Simulation summary

Calculations on the $\mathrm{O_{N}}$–$\mathrm{H_{i}}$ complex in beta-Si$_3$N$_4$ with r²SCAN yield an E$_b$ for $\mathrm{O_{N}}^{+}$ + $\mathrm{H_{i}}^{+}$ ⇌ ($\mathrm{O_{N}}$–$\mathrm{H_{i}}$)$^{2+}$ (energy cost of separating the pair) of -0.86 eV.
Calculations on YSn$_3$ intermetallic (Cmcm) with r²SCAN yield a N(E$_F$) including spin-orbit coupling of 0.33 per eV per atom.
With r²SCAN, we obtain for Ta$_2$V$_3$Cr intermetallic (R-3m) a nearest-neighbour bond length d(V–Cr) of 2.48 Å and a nearest-neighbour bond length d(Ta–V) of 2.89 Å.
With r²SCAN with HSE06 band edges, we obtain for interstitial O in Mg3HgO4 (Cmmm) (in equilibrium with the phases into which the crystal would decompose) (remark: further charges may be stable) a midgap formation energy of 2.09 eV.
With r²SCAN, we obtain for Co5AuS8 (F-43m) a N(E$_F$) including spin-orbit coupling of 0.30 per eV per atom.
Calculations on lanthanum aluminum arsenide (LaAl$_2$As$_3$) (Cmc2$_1$) with r²SCAN yield a magnetic moment of 0.00 μB per atom.
With r²SCAN+rVV10, we obtain for Cmc21 Si2N2O(110) on Fm-3m HfO2(110) a W$_{sep}$ of 2.40 J/m^2, a minimum interfacial distance of 1.65 Å and an interface dipole Δ of 2.48 eV.
Calculations on $\mathrm{V_{B}}^{0}$ in iron boride (FeB) (Cmcm) (B-rich) with r²SCAN yield a formation energy before relaxation of 0.83 eV and a change in total magnetization of 1.4 μ_B.
With r²SCAN, we obtain for CuAg$_4$Te$_3$Se$_8$ (C2/m) a 4d-projected local density of states at the Fermi level per eV per silver atom of 0.084, a 3d-projected local density of states at the Fermi level per eV per copper atom of 0.67, a 5s-projected local density of states at the Fermi level per eV per tellurium atom of 0.016, a 5p-projected local density of states at the Fermi level per eV per tellurium atom of 0.75 and a 4p-projected local density of states at the Fermi level per eV per selenium atom of 0.48.
Calculations on magnesium aluminum oxide (Mg$_3$Al$_{14}$O$_{24}$) (Cm) with r²SCAN+rVV10 yield a m*$_{DOS}$,e of 0.40 m_0, a valence-band DOS effective mass of 10.55 m_0, a smallest splitting between the lowest and next conduction bands near the conduction band minimum of 2.14 eV, a m*$_e$ along the lightest axis of 0.40 m_0, a m*$_e$ along the heaviest axis of 0.41 m_0 and an abs(E$_c$↑ − E$_c$↓) of 0.00 eV.
With r²SCAN, we obtain for WCrNiIr intermetallic (Pmmm) a zz component of the Ni electric-field-gradient tensor in its principal axis system of -1.40 ×10²¹ V/m², an electric field gradient asymmetry η at the nickel nucleus of 0.67, a magnitude of the Ni quadrupole coupling constant of 5.47 MHz and a position of the highest-frequency peak in the nickel NQR spectrum of 2.93 MHz.
With r²SCAN+rVV10, we obtain for silver lead bromide (AgPbBr$_4$) (P2$_1$/c) an average Bader volume of Ag of 17.9 Å3, an average Bader volume of Pb of 25.0 Å3 and an average Bader volume of Br of 36.0 Å3.
With r²SCAN+rVV10 with HSE06 band edges, we obtain for hexagonal LaSeF(0001) with a fcc Cu(111) overlayer (remark: this method failed a lab check: a barrier's change between two metals on one substrate) an n-type barrier height of 0.00874 eV and a p-type barrier height of 2.44 eV.
With r²SCAN, we obtain for MgPtAl$_3$ intermetallic (P2$_1$/m) an interband ε$_2$ at 3 eV of 14 and an interband ε$_2$ at 5 eV of 5.2.
Calculations on Hf2Zr (Cmcm) with r²SCAN yield a calculated E$_{gap}$ of 0.00 eV.
Calculations on CoKIO$_6$ (P312) with r²SCAN yield a maximum sphere-projected spin moment of 0.75 μ_B.
With PET-OMAD-S (machine-learned potential), we obtain for PbGe3 (P3m1) a volume of 26.2 Å^3/atom.
Calculations on MgTiZr2C (P4/mmm) with HSE06 (remark: doubtful: it includes the strain energy of another functional's geometry) yield an E$_f$ of -0.41 eV/atom.
With r²SCAN+rVV10, we obtain for C12H19CuN5O2S (P-1) a magnitude of the S quadrupole coupling constant of 35.0 MHz and a position of the highest-frequency peak in the sulfur NQR spectrum of 18.0 MHz.
With r²SCAN+rVV10, we obtain for C$_8$H$_{14}$N$_4$O (P-1) an E$_f$ of -0.14 eV/atom.
Calculations on Ca$_2$Au intermetallic (Cmce) (-0.5% axial strain in the [100] direction) with BLYP yield an electronic density of states near the Fermi level (within about 0.2 eV) of 0.833 states/eV per atom.
With r²SCAN, we obtain for an Ir$_2$Fe$_6$ThBaSb$_{24}$(31-42) slab (R-3) (spin polarization neglected) (remark: may be polar) an E$_{surf}$ of 1.02 J/m^2.
Calculations on indium selenide (InSe$_2$) (C2/m) with HSE06 with spin–orbit coupling yield an intrinsic carrier concentration at 600 K of 6.6e+15 cm^-3 and an intrinsic carrier concentration at 900 K of 2.4e+17 cm^-3.
With r²SCAN+rVV10 with HSE06 band edges, we obtain for $\mathrm{V_{H}}$ in CuC$_3$NH$_4$I (P-1) (2i site at (0.27, 0.42, 0.03), in equilibrium with the host's decomposition products) (remark: further charges may be stable) an E$_f$(q = -1, E$_F$ = E$_{VBM}$) of 2.85 eV.
Calculations on Sr2HfPtO6 (Fm-3m) (at 5 GPa) with HSE06+BSE yield a reflectance at 589 nm of 15.15 % and an optical constant n at 589 nm of 2.275.
With r²SCAN+rVV10, we obtain for CeTlGeS$_4$ (P-1) a hole effective mass at 2° from the a axis of 37 m_0.
With HSE06, we obtain for silver chromium fluoride (AgCrF$_5$) (C2/m) a calculated minimum direct energy gap of 2.17 eV.
With HSE06 with spin–orbit coupling, we obtain for Hg2GeSiP4 (I-4) an undoped electrical conductivity over relaxation time along the a axis at 900 K of 0.00071 ×10¹⁸ per Ω m s and a σ$_c$/τ (undoped, 900 K) of 0.00070 ×10¹⁸ per Ω m s.
Calculations on Cs2RuBr6 (Fm-3m) with r²SCAN with spin–orbit coupling yield an anisotropy constant K of 0.36 MJ/m³ and a magnetocrystalline anisotropy (MCA) of 0.67 meV per magnetic atom.
Calculations on PbSn4Se5 (C2/m) with r²SCAN yield an E$_f$ of -0.46 eV/atom.
With r²SCAN with HSE06 band edges, we obtain for $\mathrm{Bi_{V}}$ in tetragonal scheelite VBiO$_4$ (I4$_1$/a) (remark: further charges may be stable) a (0/2−) thermodynamic transition level above the valence band edge of 1.62 eV and a (0/2−) thermodynamic transition level below the conduction band edge of 1.67 eV.
Calculations on La$_3$Pd$_2$Zn$_9$ intermetallic (Immm) with r²SCAN yield a plasma energy ħω_p of 3.45 eV, a r.m.s. Fermi speed of 4.46 ×10⁵ m/s, an interconnect figure of merit ρλ of 20.0 ×10⁻¹⁶ Ω m², a ħω_p,min of 2.69 eV, a highest plasma frequency ω$_p$ in any direction of 4.18 eV and a ρ$_{0λ}$ along the best axis of 14.3 ×10⁻¹⁶ Ω m².